With r²SCAN+U+rVV10, we obtain for K2VBr6 (space group C2/m) a distance to the convex hull of 3 meV atom⁻¹ and a ρ of 3.81 g/cc.

With r²SCAN, we obtain for Ti₃CoZn (space group P2₁/m) a worst-axis ρ_0λ of 52.8 ×10⁻¹⁶ Ω m².